DFT results

We ran r2SCAN meta-GGA on G-phase Co₁₆Si₇Ti₆ and found that its lattice vibrational entropy at 50 K is 20 J/(mol K), its lattice vibrational entropy at 100 K is 139 J/(mol K), its lattice vibrational entropy at 200 K is 438 J/(mol K), its lattice vibrational entropy at 298 K is 673 J/(mol K), its lattice vibrational entropy at 600 K is 1143 J/(mol K) and its lattice vibrational entropy at 1000 K is 1502 J/(mol K).